Calculated properties

Fe₂Pt₃Zn in P4/mmm by DFT-r2SCAN => iron 3d density of states at the Fermi energy per eV per iron atom 0.76, platinum 5d density of states at the Fermi energy per eV per platinum atom 0.21, zinc 3d density of states at the Fermi energy per eV per zinc atom 0.008